DFT results

trigonal Ta$_{2}$Mo$_{3}$VC$_{3}$ (No. 156); r²SCAN; conventional cell volume 113.9 Å³; number of atoms in the cell 9; volume per atom 12.66 Å³
monoclinic Ca$_{4}$GdO(BO$_{3}$)$_{3}$ (No. 8); r²SCAN; conventional cell volume 450.0 Å³; number of atoms in the cell 36
CoAl2 (P-62m); HISS; conventional cell volume (9 atoms) 112.2 Å³
rhombohedral MgZr(BO$_{3}$)$_{2}$ (No. 148); r²SCAN; conventional cell volume (hexagonal axes) 296.7 Å³; number of atoms in the cell 30; volume per atom 9.890 Å³
tetragonal RbN (No. 129); r²SCAN; conventional cell volume (16 atoms) 587.8 Å³; volume per atom 36.74 Å³
hexagonal GaO (No. 194); r2SCAN+rVV10; conventional cell volume 101.3 Å³; number of atoms in the cell 8; volume per atom 12.66 Å³
rhombohedral Al$_{2}$PAs (No. 160); PET-MAD-S 1.6 (machine-learned potential); conventional cell volume (hexagonal axes) 260.4 Å³; number of formula units Z 3; volume per atom 21.70 Å³
wolframite-type ZnWO$_{4}$; GGA-PBE; conventional cell volume (12 atoms) 137.2 Å³; volume per atom 11.44 Å³
tetragonal HfZn$_{2}$Sn (No. 123); r2SCAN+rVV10; conventional cell volume 70.24 Å³; number of atoms in the cell 4
chalcopyrite CuInS2 (I-42d); GGA-PBEsol; conventional cell volume (Z = 4) 332.5 Å³; volume per atom 20.78 Å³
rhombohedral Ga$_{3}$Al$_{2}$P$_{2}$Sb$_{3}$ (No. 160); PET-MAD-S 1.6 (machine-learned potential); conventional cell volume (hexagonal axes) 763.9 Å³; number of atoms in the cell 30
Si3Se4 (C2/m); r²SCAN; conventional cell volume 295.8 Å³; number of formula units Z 2